{"compound": "ScFe4Si2", "space_group": "Pnnm", "system": "(100) surface, a half layer of Sc termination above Fe", "method": "r2SCAN meta-GGA", "WF [eV]": 3.74}
{"compound": "ScGaAl2N4", "space_group": "P3m1", "method": "DFT-LDA", "remark": "without LO-TO splitting", "maximum zone-center phonon frequency (no LO-TO splitting) [cm-1]": 777}
{"compound": "LaPtGe2", "space_group": "Cmcm", "method": "r2SCAN meta-GGA", "absorption cross section per unit volume of a small sphere in water from 400 to 700 nm [μm²/μm³]": 17, "absorption cross section per unit volume of a small sphere in water from 700 to 1350 nm [μm²/μm³]": 6.9}
{"compound": "BaRh3Ge2", "space_group": "Imma", "method": "r2SCAN meta-GGA", "DOS at EF [per eV per atom]": 0.31}
{"compound": "LiMoOBr2F3", "space_group": "P-1", "method": "HSE06 hybrid DFT", "calculated band gap [eV]": 2.15}
{"compound": "Ca3ScRhO6", "space_group": "R-3c", "method": "r2SCAN shifted to the HSE06 gap", "refractive index at 589 nm (E ⊥ c)": 2.06, "RI at 589 nm (along c)": 2.23}
{"compound": "ordered Hf0.5Ti2.5N2", "space_group": "C2/m", "method": "r2SCAN meta-GGA", "modulus of elasticity in shear [GPa]": 126, "Young's modulus [GPa]": 316}
{"compound": "GeS2", "space_group": "I-42d", "system": "Ge on the S site, in the growth that favours it most", "method": "r2SCAN with HSE06 band edges", "defect formation energy at mid-gap [eV]": 1.38}
{"compound": "EuOs2P2", "space_group": "I4/mmm", "method": "r2SCAN meta-GGA", "absorption cross section per unit volume of a small sphere in water from 400 to 700 nm [μm²/μm³]": 15, "absorption cross section per unit volume of a small sphere in water from 700 to 1350 nm [μm²/μm³]": 7.2}
{"compound": "amorphous As–Sb–Se (43 at.% As, 9 at.% Sb and 48 at.% Se)", "method": "r2SCAN+D3", "remark": "a learned potential made the glass", "per-atom formation energy [eV atom⁻¹]": -0.027}
{"compound": "ordered Sn0.25Si0.75", "space_group": "P-4m2", "system": "As on the Sn site (site 2 of 2), 1 in 6", "method": "HSE06 hybrid DFT", "substitution energy E_sub [eV]": 0.22}
{"compound": "Ti2GaSb3", "space_group": "P-4m2", "method": "r2SCAN meta-GGA", "modulus of elasticity in shear [GPa]": 72, "Young's modulus [GPa]": 174}
{"compound": "monoclinic Ga2O3", "system": "C-Li pair (C_O–Li_i)", "method": "HSE06 hybrid DFT", "trap level Et − Ev (1+/1−) [eV]": 3.32, "trap depth Ec − Et (1+/1−) [eV]": 0.86}
{"compound": "monolayer GaSe on Ag(110)", "method": "r2SCAN+rVV10", "work per unit area to rigidly separate the interface [J/m2]": 0.535, "interlayer distance [Å]": 2.60, "contact work function [eV]": 4.14, "ΔE_vac on adding the sheet [eV]": -0.262}
{"compound": "CaMo2B6", "space_group": "Immm", "method": "r2SCAN meta-GGA", "EFG tensor eigenvalue Vzz for Ca [×10²¹ V/m²]": -1.57, "EFG asymmetry (Ca)": 0.04, "modulus of the calcium nuclear quadrupole coupling e²Qq/h [MHz]": 1.55, "highest Ca NQR frequency [MHz]": 0.332, "EFG tensor eigenvalue Vzz for Mo [×10²¹ V/m²]": 7.02, "EFG asymmetry (Mo)": 0.18}
{"compound": "GaSi3C3N", "space_group": "Pm", "system": "holes", "method": "HSE06 + SOC", "thermopower at 900 K for a doping level of 1e+18 cm⁻³ [uV/K]": 690, "thermopower at 900 K for a doping level of 1e+19 cm⁻³ [uV/K]": 493, "thermopower at 900 K for a doping level of 1e+20 cm⁻³ [uV/K]": 303, "thermopower at 900 K for a doping level of 1e+21 cm⁻³ [uV/K]": 150}